Computed values

When RaRhCuH6 (R3m) is calculated with DFT-r2SCAN, the cell volume (hexagonal axes, Z = 3) is 317.2 Å³.
When Y5NiSe4 (I4/m) is calculated with vdW-DF3-opt2, the cell volume is 465.5 Å³ and the number of atoms in the cell is 20.